Simulation summary

film of ZnGeN2 (010) [Pna21] on Sr2Si (001) [Pnma]
functional: r2SCAN+rVV10
work of separation: 1.93 J/m²
shortest distance across: 1.77 Å
interface dipole: 2.28 eV

monoclinic MnPdRhSe4 (manganese palladium rhodium selenide) (space group Cm, monoclinic)
functional: r²SCAN
largest spin moment within a sphere: 4.09 μB